Calculated properties

KLi2Sb (R3m, rhombohedral) by PBEsol → single-crystal elastic constant C33 33.06 GPa, single-crystal elastic constant C44 2.35 GPa, ν_VRH 0.265
LaP2Pd2 (I4/mmm, tetragonal) by r2SCAN → mean atomic volume 17.6 Å3/atom